Calculated properties

r2SCAN+U run on CoAlOsO6 [P-31c, no. 163] finished: field gradient Vzz (Co) = 8.18 ×10²¹ V/m², field gradient's asymmetry (Co) = 0.00, quadrupole coupling size (Co) = 83.1 MHz, highest NQR line (Co) = 17.8 MHz, field gradient's asymmetry (Al) = 0.00
DFT-r2SCAN run on Sc3CoSi3 [C2/m, no. 12] finished: field gradient Vzz (Co) = 4.26 ×10²¹ V/m², field gradient's asymmetry (Co) = 0.83, quadrupole coupling size (Co) = 43.3 MHz, highest NQR line (Co) = 8.59 MHz
r2SCAN+rVV10 run on CaAu2BiSb [P21/m] finished: field gradient Vzz (Ca) = 1.12 ×10²¹ V/m², field gradient's asymmetry (Ca) = 0.69, quadrupole coupling size (Ca) = 1.11 MHz, highest NQR line (Ca) = 0.225 MHz, field gradient Vzz (Bi) = -36.7 ×10²¹ V/m², field gradient's asymmetry (Bi) = 0.33
DFT-r2SCAN run on Cs2ZnOs(CN)6 [Fm-3m, no. 225] finished: field gradient Vzz (Cs) = 0.00 ×10²¹ V/m², field gradient Vzz (Zn) = 0.00 ×10²¹ V/m², field gradient Vzz (Os) = 0.00 ×10²¹ V/m², field gradient Vzz (C) = -5.90 ×10²¹ V/m², field gradient's asymmetry (C) = 0.00, field gradient Vzz (N) = -5.67 ×10²¹ V/m²
r2SCAN+rVV10 run on C15H19NO2 [P-1, no. 2] finished: field gradient Vzz (N) = -7.93 ×10²¹ V/m², field gradient's asymmetry (N) = 0.13, quadrupole coupling size (N) = 3.92 MHz, highest NQR line (N) = 3.06 MHz
DFT-r2SCAN run on Sc2Zr3NbN6 [C2/m, no. 12] finished: field gradient Vzz (Sc) = -0.32 ×10²¹ V/m², field gradient's asymmetry (Sc) = 0.14, quadrupole coupling size (Sc) = 1.70 MHz, highest NQR line (Sc) = 0.364 MHz, field gradient Vzz (Nb) = 0.95 ×10²¹ V/m², field gradient's asymmetry (Nb) = 0.73
DFT-r2SCAN run on Ca2La2PdPt2 [C2/m, no. 12] finished: field gradient Vzz (Ca) = -3.05 ×10²¹ V/m², field gradient's asymmetry (Ca) = 0.25, quadrupole coupling size (Ca) = 3.01 MHz, highest NQR line (Ca) = 0.641 MHz, field gradient Vzz (La) = 4.79 ×10²¹ V/m², field gradient's asymmetry (La) = 0.36
DFT-r2SCAN run on Tl2VSe2F [P21/m, no. 11] finished: field gradient Vzz (V) = 2.49 ×10²¹ V/m², field gradient's asymmetry (V) = 0.27, quadrupole coupling size (V) = 3.14 MHz, highest NQR line (V) = 0.667 MHz, field gradient Vzz (F) = 1.46 ×10²¹ V/m², field gradient's asymmetry (F) = 0.41
DFT-r2SCAN run on MgCd7O8 [P3m1, no. 156] finished: field gradient Vzz (Mg) = 0.042 ×10²¹ V/m², field gradient's asymmetry (Mg) = 0.00, quadrupole coupling size (Mg) = 0.202 MHz, highest NQR line (Mg) = 0.061 MHz
r2SCAN+rVV10 run on Ca2CuZn [R3m, no. 160] finished: field gradient Vzz (Cu) = 3.63 ×10²¹ V/m², field gradient's asymmetry (Cu) = 0.00, quadrupole coupling size (Cu) = 19.3 MHz, highest NQR line (Cu) = 9.65 MHz, field gradient Vzz (Zn) = 5.83 ×10²¹ V/m², field gradient's asymmetry (Zn) = 0.00
DFT-r2SCAN run on LaMg8 [I4/mmm, no. 139] finished: field gradient Vzz (La) = -3.92 ×10²¹ V/m², field gradient's asymmetry (La) = 0.00, quadrupole coupling size (La) = 19.5 MHz, highest NQR line (La) = 4.18 MHz
DFT-r2SCAN run on CuAu2F6 [C2/c] finished: field gradient Vzz (Cu) = 23.4 ×10²¹ V/m², field gradient's asymmetry (Cu) = 0.16, quadrupole coupling size (Cu) = 124 MHz, highest NQR line (Cu) = 62.5 MHz
r2SCAN+rVV10 run on Sr2GaBiAs [P21/m, no. 11] finished: field gradient Vzz (Ga) = -5.76 ×10²¹ V/m², field gradient's asymmetry (Ga) = 0.04, quadrupole coupling size (Ga) = 23.8 MHz, highest NQR line (Ga) = 11.9 MHz, field gradient Vzz (Bi) = -38.2 ×10²¹ V/m², field gradient's asymmetry (Bi) = 0.79
DFT-r2SCAN run on TiFeAs [P-62m, no. 189] finished: field gradient Vzz (Ti) = 1.73 ×10²¹ V/m², field gradient's asymmetry (Ti) = 0.97, quadrupole coupling size (Ti) = 10.3 MHz, highest NQR line (Ti) = 1.98 MHz, field gradient Vzz (Fe) = -1.45 ×10²¹ V/m², field gradient's asymmetry (Fe) = 0.22
r2SCAN+rVV10 run on TlSbH2F8 [C2/m, no. 12] finished: field gradient Vzz (Tl) = -6.91 ×10²¹ V/m², field gradient's asymmetry (Tl) = 0.99, field gradient Vzz (Sb) = -2.88 ×10²¹ V/m², field gradient's asymmetry (Sb) = 0.28, quadrupole coupling size (Sb) = 37.8 MHz, highest NQR line (Sb) = 11.2 MHz
DFT-r2SCAN run on SrNiCuGe [R3m, no. 160] finished: field gradient Vzz (Sr) = -7.95 ×10²¹ V/m², field gradient's asymmetry (Sr) = 0.00, quadrupole coupling size (Sr) = 58.7 MHz, highest NQR line (Sr) = 9.78 MHz, field gradient Vzz (Ni) = 3.74 ×10²¹ V/m², field gradient's asymmetry (Ni) = 0.00
DFT-r2SCAN run on Sc6Pt5Sn [P2/m, no. 10] finished: field gradient Vzz (Sn) = -4.03 ×10²¹ V/m², field gradient's asymmetry (Sn) = 0.79
DFT-r2SCAN run on BaAu2Sn2 [I4/mmm, no. 139] finished: field gradient Vzz (Ba) = 7.35 ×10²¹ V/m², field gradient's asymmetry (Ba) = 0.00, quadrupole coupling size (Ba) = 41.9 MHz, highest NQR line (Ba) = 21.0 MHz, field gradient Vzz (Sn) = -13.9 ×10²¹ V/m², field gradient's asymmetry (Sn) = 0.00
DFT-r2SCAN run on Ca2Pt2Al3Sn [Cm, no. 8] finished: field gradient Vzz (Sn) = 9.79 ×10²¹ V/m², field gradient's asymmetry (Sn) = 0.12
DFT-r2SCAN run on Zr3Rh2IrZn3 [P-62m, no. 189] finished: field gradient Vzz (Zr) = -1.70 ×10²¹ V/m², quadrupole coupling size (Zr) = 7.24 MHz, highest NQR line (Zr) = 2.17 MHz, field gradient Vzz (Rh) = 12.6 ×10²¹ V/m², field gradient's asymmetry (Rh) = 0.00
r2SCAN+rVV10 run on BaAg2AuBr8 [P-1, no. 2] finished: field gradient Vzz (Ba) = 8.38 ×10²¹ V/m², field gradient's asymmetry (Ba) = 0.74, quadrupole coupling size (Ba) = 47.8 MHz, highest NQR line (Ba) = 26.0 MHz
DFT-r2SCAN run on Sc3Se2S2 [C2/m, no. 12] finished: field gradient Vzz (Se) = -3.43 ×10²¹ V/m², field gradient's asymmetry (Se) = 0.05, field gradient Vzz (S) = 0.66 ×10²¹ V/m², field gradient's asymmetry (S) = 0.91, quadrupole coupling size (S) = 1.11 MHz, highest NQR line (S) = 0.627 MHz
DFT-r2SCAN run on Mg8RuIr2 [Immm, no. 71] finished: field gradient Vzz (Ru) = -3.72 ×10²¹ V/m², field gradient's asymmetry (Ru) = 0.92, quadrupole coupling size (Ru) = 41.3 MHz, highest NQR line (Ru) = 11.1 MHz
DFT-r2SCAN run on Na5Hf2F13 [C2/m, no. 12] finished: field gradient Vzz (Hf) = -8.86 ×10²¹ V/m², field gradient's asymmetry (Hf) = 0.40, quadrupole coupling size (Hf) = 722 MHz, highest NQR line (Hf) = 152 MHz
r2SCAN+rVV10 run on BaSeCl [Immm] finished: field gradient Vzz (Ba) = 2.03 ×10²¹ V/m², field gradient's asymmetry (Ba) = 0.57, quadrupole coupling size (Ba) = 11.6 MHz, highest NQR line (Ba) = 6.09 MHz, field gradient Vzz (Se) = 59.7 ×10²¹ V/m², field gradient's asymmetry (Se) = 0.03
r2SCAN+rVV10 run on wurtz-stannite AgCd2GaSe4 finished: field gradient Vzz (Ag) = 2.04 ×10²¹ V/m², field gradient's asymmetry (Ag) = 0.03, field gradient Vzz (Cd) = 1.59 ×10²¹ V/m², field gradient's asymmetry (Cd) = 0.59, field gradient Vzz (Ga) = -0.36 ×10²¹ V/m², field gradient's asymmetry (Ga) = 0.80
r2SCAN+U+rVV10 run on Cs2RbMnCl6 [I4/mmm, no. 139] finished: field gradient Vzz (Cs) = 2.10 ×10²¹ V/m², field gradient's asymmetry (Cs) = 0.00, quadrupole coupling size (Cs) = 0.174 MHz, highest NQR line (Cs) = 0.037 MHz, field gradient Vzz (Rb) = -3.32 ×10²¹ V/m², field gradient's asymmetry (Rb) = 0.00
DFT-r2SCAN run on Ti5Ta2Nb4 [C2/m, no. 12] finished: field gradient Vzz (Ta) = 6.44 ×10²¹ V/m², field gradient's asymmetry (Ta) = 0.22, quadrupole coupling size (Ta) = 494 MHz, highest NQR line (Ta) = 105 MHz
DFT-r2SCAN run on La2Ni3AgAs4 [P-4m2, no. 115] finished: field gradient Vzz (La) = -0.66 ×10²¹ V/m², field gradient's asymmetry (La) = 0.76, quadrupole coupling size (La) = 3.30 MHz, highest NQR line (La) = 0.663 MHz, field gradient Vzz (Ag) = 1.10 ×10²¹ V/m², field gradient's asymmetry (Ag) = 0.00
DFT-r2SCAN run on Hf3NiCu2 [Cmmm, no. 65] finished: field gradient Vzz (Ni) = -1.16 ×10²¹ V/m², field gradient's asymmetry (Ni) = 0.28, quadrupole coupling size (Ni) = 4.53 MHz, highest NQR line (Ni) = 2.30 MHz, field gradient Vzz (Cu) = 0.26 ×10²¹ V/m², field gradient's asymmetry (Cu) = 0.67
DFT-r2SCAN run on TlV5Se8 [Cm] finished: field gradient Vzz (Tl) = -7.06 ×10²¹ V/m², field gradient's asymmetry (Tl) = 0.54
DFT-r2SCAN run on niobium dioxide [P21/c, no. 14] finished: field gradient Vzz (Nb) = -6.69 ×10²¹ V/m², field gradient's asymmetry (Nb) = 0.28, quadrupole coupling size (Nb) = 51.7 MHz, highest NQR line (Nb) = 8.57 MHz